First-principles data

Crystal & Symmetry & Theory & Width of hyperbolic range [eV] & Mean interband ε2 from 800 to 2500 nm \\
\hline
Al5ZrSc2 & I4/mmm, no. 139 & DFT (r2SCAN) & 0.00 & 25 \\
Rh5LaSi2 & Immm, no. 71 & DFT (r2SCAN) & 0.00 & 47 \\
SrNi2Ir3 & P6/mmm & DFT (r2SCAN) & 0.00 & 56 \\
Sn4CuPd3Sr2 & P-4m2, no. 115 & DFT (r2SCAN) & 0.00 & 32 \\
Pd2AsTe & P-6m2, no. 187 & DFT (r2SCAN) & 0.00 & 53 \\
Zn2RhSc6 & Immm, no. 71 & DFT (r2SCAN) & 0.00 & 36 \\
Ir3Mn2La & P6/mmm, no. 191 & DFT (r2SCAN) & 0.00 & 48 \\
Al3PdLa2 & P63/mmc, no. 194 & DFT (r2SCAN) & 0.00 & 42 \\
Al4CuPt3Y2 & P-4m2, no. 115 & DFT (r2SCAN) & 0.00 & 41 \\
Ga2Zn5Y & Immm, no. 71 & DFT (r2SCAN) & 0.00 & 38 \\
Ca2Au3Ge & Pmm2 & DFT (r2SCAN) & 0.00 & 21 \\
ZnRhSr2 & Amm2, no. 38 & DFT (r2SCAN) & 0.00 & 24 \\